Calculated properties

1. MnCoFe₃Ni₃ in I4mm: DFT (r2SCAN) (remark: another spin order may be lower) magnetic moment 15.85 μB per formula unit
2. Tl₂HgHfTe₄ in I4̄2m: DFT (r2SCAN) total magnetic moment 0.00 μB per formula unit
3. Sr₂Pt₃In₄ in P6̄2m: DFT (r2SCAN) net magnetic moment 0.00 μB/formula unit
4. LiTaN₂ in R3̄m: r2SCAN+rVV10 net magnetic moment 0.00 μB per formula unit
5. TaGeAs in P4/nmm: DFT (r2SCAN) net magnetic moment per f.u. 0.00 μB
6. CaYNiFeO6 in Pc: r2SCAN+U magnetic moment per formula unit 5.0 μB
7. Lu₆WO₁₂ in R3̄: DFT (r2SCAN) magnetic moment 0.00 μB per formula unit
8. SrCuCd₂F₈ in Cmmm: DFT (r2SCAN) (remark: another spin order may be lower) net magnetic moment per f.u. 1.00 μB
9. NaZn₃GaS₅ in P2₁2₁2₁: r2SCAN+rVV10 magnetic moment 0.00 μB/formula unit
10. Ca2CoPt3 in R-3m: revTPSS (remark: not the ground state) net magnetic moment per f.u. 1.88 μB
11. InCrO₂ in R3̄m: hybrid DFT (HSE06) (remark: other calculations of this phase find no net moment) net magnetisation 3.0 μB per formula unit
12. TlHf2BTe2 in P-3m1: r2SCAN+rVV10 total spin moment 0.00 μB/formula unit
13. CoFe₂O₄ in Fd3̄m: WC net moment 5.00 μB/formula unit
14. Ga4V2O9 in C2/m: r2SCAN+U total spin moment per formula unit 0.00 μB
15. CuNi(TeO3)2 in P21/m: hybrid DFT (HSE06) net magnetic moment 0.00 μB/formula unit
16. ilmenite-type MnCoO₃: PBE+U net magnetisation 0.00 μB per formula unit
17. In₈Hf₂O₁₅ in C2/c: DFT (r2SCAN) total magnetic moment 0.00 μB per formula unit
18. ThBe₂H₃ in P3̄m1: DFT (r2SCAN) total magnetic moment per formula unit 0.00 μB
19. HoAs in Fm-3m: DFT (LDA) (remark: not the ground state) total magnetic moment per formula unit 3.96 μB
20. Lu₃NbO₇ in C222₁: DFT (r2SCAN) magnetic moment 0.00 μB per formula unit
21. GaSeCl in Pnnm: DFT (PBE) total magnetic moment 0.00 μB per formula unit
22. Ba2CuZrO5 in P4/mmm: DFT (PBEsol) (remark: the magnetic order is undecided) magnetic moment per formula unit 0.95 μB
23. LiAgVO₄ in I2₁2₁2₁: DFT (r2SCAN) (remark: the magnetic order is undecided) magnetic moment per formula unit 1.00 μB
24. Sr₁₆Ti₇IrO₃₁F in P4mm: r2SCANh magnetic moment 0.00 μB/formula unit
25. In₇GeV₈O₂₈ in P1: r2SCAN+U net magnetic moment per f.u. 0.00 μB
26. HfNbVTe₆ in P3m1: r2SCAN+rVV10 (remark: another spin order may be lower) total magnetic moment per formula unit 1.81 μB
27. Ni₂Co₈Pt in C2/m: DFT (PBEsol) (remark: another spin order may be lower) magnetic moment 14.91 μB per formula unit
28. CsNdS₂ in P6₃/mmc: PBEsol+SOC (remark: other calculations of this phase find no net moment) total magnetic moment per formula unit 2.96 μB
29. CrTaO₄ in Cmmm: hybrid DFT (HSE06) magnetic moment 0.00 μB per formula unit
30. monoclinic ZrO2 in P21/c: DFT (r2SCAN) total spin moment 0.00 μB per formula unit
31. TmFe₂Si₂ in I4/mmm: HSE12 net magnetic moment 4.16 μB per formula unit
32. Ba₂CeMnO₅ in Cmc2₁: r2SCAN+U magnetic moment 0.00 μB/formula unit